First-principles data

With PET-OMAD-S (machine-learned potential), we obtain for Al3B3P4As2 (space group P3m1) a heat of formation of -0.2 eV atom⁻¹. Calculations on wurtzite-derived Zn2PN3 with BLYP yield a heat of formation of -0.2 eV atom⁻¹. With DFT-r2SCAN, we obtain for tetragonal AgMg6GaSe8 (space group P-42m) a heat of formation of -1.2 eV atom⁻¹. With DFT-r2SCAN, we obtain for Y11Fe4Ga9 (space group Cmmm) a heat of formation of -0.4 eV atom⁻¹.